## Mn₂BaAs₂O [P4/mmm]
DFT-PBEsol results
electronic density of states near the Fermi level (within about 0.4 eV): 0.572 states/eV per atom
electron spin polarization in an energy window around E_F: -27.78 %
max. Γ phonon freq. (computed cell): 438.5 cm^-1
largest local magnetic moment (spin contribution): 2.848 μ_B

## Cu₃Mg₃Y [P6₃/m]
DFT-r2SCAN results
Drude plasma frequency: 4.25 eV
r.m.s. Fermi speed: 5.34 ×10⁵ m/s
ρ·λ: 15.6 ×10⁻¹⁶ Ω m²
smallest intraband plasma frequency: 3.76 eV
ħω_p (max): 5.07 eV
ρλ product along the best axis: 11.2 ×10⁻¹⁶ Ω m²

## CrCoS₂ [P4̄m2], at 300 K
r2SCAN+rVV10 results
median heat-carrier speed in the least thermally conductive direction: 1.1 km/s
median relaxation time of heat-carrying phonons along the lowest-κ direction: 54 ps

## In₂TaTi₃C₂ [P3m1]
PET-MAD-S 1.6 (machine-learned potential) results
lowest ω_opt(Γ) (< 0 if imaginary): 46.78 cm^-1

## Ni₃CoGe₂ [P4mm]
DFT-r2SCAN results
volume per atom: 11.9 Å³/atom

## Au₂Pd₂Sr₅ [Cmce]
DFT-r2SCAN results
Sr 4d PDOS at E_F (states/eV/Sr atom): 0.50
Pd 4d PDOS at E_F (states/eV/Pd atom): 0.085
Au 5d PDOS at E_F (states/eV/Au atom): 0.024

## Ag₂La₄N [C2/m]
DFT-r2SCAN results
EFG tensor eigenvalue V_zz for Ag: -8.79 ×10²¹ V/m²

## Ni₂PrGe₂ [I4/mmm], (116)-oriented surface, no spin
DFT-r2SCAN results
electron work function: 3.82 eV

## FeK₂Se₂ [Ibam]
r2SCAN+rVV10 results
average electron effective mass: 2.90 m₀

## GaTl₂F₅ [Cmcm]
r2SCAN with spin–orbit coupling results
magnitude of the valence-band spin splitting: 0.00 meV
valence-band spin-splitting coefficient α: 0.00 eV Å
conduction-band spin splitting: 0.00 meV
coefficient α of the linear-in-k spin splitting in the conduction band: 0.00 eV Å

## PdBaP₂ [Cmcm]
DFT-r2SCAN results
Drude plasma frequency: 3.91 eV
r.m.s. Fermi speed: 6.26 ×10⁵ m/s
ρ·λ: 21.8 ×10⁻¹⁶ Ω m²
smallest intraband plasma frequency: 2.09 eV
ħω_p (max): 5.04 eV
ρλ product along the best axis: 14.6 ×10⁻¹⁶ Ω m²

## SrCsH₂F [P4/mmm], at 1.5 GPa
DFT-r2SCAN results
remark: without LO-TO splitting
highest-frequency Γ mode without LO–TO splitting: 1153 cm^-1